Simulation summary

silver copper indium telluride (AgCuIn2Te4) (space group I-4, no. 82) was studied in r2SCAN + spin-orbit coupling (remark: The undoped crystal's own electrons and holes change the coefficient by 10 μV/K or more up to 10¹⁸ per cm³ at 600 K and up to 10¹⁹ at 900 K, and the second set's often at heavier doping and lower temperature too. Those values, of which some even have their sign reversed, hang on the gap, and on giving electrons and holes the same relaxation time. r2SCAN usually makes a gap too narrow. HSE06 gives these bands a gap of 0.75 eV), where its ratio of electrical conductivity to relaxation time at 300 K without doping equals 0.0034 ×10¹⁸ per Ω m s, its ratio of electrical conductivity to relaxation time at 600 K without doping equals 0.15 ×10¹⁸ per Ω m s and its ratio of electrical conductivity to relaxation time at 900 K without doping equals 0.62 ×10¹⁸ per Ω m s.
Within HSE06 + spin-orbit coupling, Cd0.6875Mg0.3125S0.75Se0.25/MgSe on InP(001) is found to have a barrier height for electrons going from Cd0.6875Mg0.3125S0.75Se0.25 to MgSe of 0.905 eV, a barrier height for holes going from Cd0.6875Mg0.3125S0.75Se0.25 to MgSe of 0.208 eV, a calculated band gap E_g of Cd0.6875Mg0.3125S0.75Se0.25 of 2.410 eV and a calculated band gap E_g of MgSe of 3.524 eV.
Within r2SCAN meta-GGA, the Mg-Pd-Sn compound MgPd3Sn (space group C2/c, no. 15) is found to have an average QTAIM charge of Mg of 1.61 e, an average QTAIM charge of Pd of -0.71 e and an average QTAIM charge of Sn of 0.53 e.
Within r2SCAN meta-GGA, Mg4IrAg3 (space group P4/mmm) is found to have an interband imaginary permittivity ε″ at 0.5 eV of 85, an interband imaginary permittivity ε″ at 0.75 eV of 55, an interband imaginary permittivity ε″ at 1 eV of 38, an interband imaginary permittivity ε″ at 1.25 eV of 25, an interband imaginary permittivity ε″ at 1.5 eV of 19 and an interband imaginary permittivity ε″ at 2 eV of 14.
Ca3SbP (space group Pmmn, no. 59) was studied in r2SCAN+rVV10 shifted to the HSE06 gap, where its long-wavelength refractive index equals 2.89, its high-frequency relative permittivity equals 8.35, its n at 589 nm equals 3.83, its long-wavelength Δn equals 0.141, its optical anisotropy Δn (589 nm) equals 1.078 and its photon energy at which the direct absorption coefficient reaches 1 μm⁻¹ equals 1.64 eV.
Within optPBE-vdW, Ga4NP2As (space group P3m1, no. 156) is found to have a near-Fermi-level density of states (DOS, window half-width ≈ 0.2 eV) of 0.068 states/eV per atom.
potassium thorium molybdenum oxide (K2ThMo3O12) (space group C2/c, no. 15) was studied in r2SCAN meta-GGA, where its shear modulus equals 22.5 GPa, its Young's modulus equals 56.6 GPa, its Poisson coefficient equals 0.26, its theoretical density equals 4.72 g cm⁻³, its hydrostatic bulk modulus equals 38.1 GPa and its universal anisotropic index equals 0.48. As measured, K2ThMo3O12 (C2/c) has a density of 4.75 g/cm³ (monoclinically distorted scheelite, from lattice constants, X-ray).
barium indium telluride (BaIn2Te4) (space group Cccm, no. 66) was studied in r2SCAN+rVV10, where its lattice contribution to the thermal conductivity along a at 300 K (Boltzmann transport, r2SCAN functional) equals 2.01 W/mK, its lattice contribution to the thermal conductivity along b at 300 K (Boltzmann transport, r2SCAN meta-GGA) equals 1.23 W/mK, its lattice thermal conductivity along the c axis at 300 K (BTE, r2SCAN) equals 1.15 W/mK, its MFP below which phonons contribute 50% of κ_lat at 300 K (r²SCAN, BTE) equals 29.8 nm, its lattice contribution to the thermal conductivity at 300 K (directional average, single isotope per element, r2SCAN + BTE) equals 1.47 W/mK and its four-phonon contribution to the total scattering rate of heat-carrying phonons at 300 K (BTE, r2SCAN) equals 9.2 %.
Within r2SCAN with HSE06 band edges, a Fe monovacancy (V_{Fe}) in FeSi2 (iron disilicide) (space group Cmce, no. 64) (8f (0, 0.19, 0.19)) is found to have a ZPL energy for electron capture by the +1 charge state of 0.96 eV, a relaxation energy E_rel (electron capture, initial charge +1) of 0.10 eV, a peak emission energy E_em for electron capture at charge +1 (if radiative) of 0.86 eV and an emission bandwidth at 300 K for electron capture by a center of charge +1 of 0.17 eV.
Within r2SCAN meta-GGA, zirconium zinc oxide (Zr4ZnO2) (space group Cmcm, no. 63) is found to have a shear modulus of 79 GPa and a Young's modulus of 205 GPa.
zinc-blende beryllium selenide was studied in r2SCAN meta-GGA, where its V/N equals 17 A^3/atom.
Within r2SCAN meta-GGA, the (111) face of strontium iridium carbide (Sr3Ir2C) (space group C2/c, no. 15) (top layer Sr, then Sr) is found to have an outward shift δz of outer Sr atoms with respect to mid-slab of -0.88 Å.
Within r2SCAN+rVV10, Ag on the Ni site (Ag_{Ni}) (4-fold site) in yttrium ruthenium nickel silicide (Y2RuNi3Si4) (space group P-4m2, no. 115) (substituted fraction x = 1/12) is found to have a near-Fermi-level density of states (DOS, window half-width ≈ 0.4 eV) of 0.365 states/eV per atom.
Al on the Sn site (Al_{Sn}) in olivine-type SnMg2S4 (in the growth environment that most promotes this defect) was studied in r2SCAN with HSE06 band edges, where its formation energy (E_F = E_g/2) equals 0.17 eV.
K2B4O7 (potassium tetraborate) (space group P-1, no. 2) was studied in rVV10, where its calculated lowest direct bandgap equals 4.64 eV.
Within r2SCAN+rVV10, C12H10CoN4O6V2 (space group P-1, no. 2) is found to have a minimum C–H interatomic distance of 1.07 Å, a minimum C–N interatomic distance of 1.32 Å, a first-neighbor distance r(C–C) of 1.36 Å, a minimum V–O interatomic distance of 1.62 Å and a minimum Co–O interatomic distance of 1.94 Å.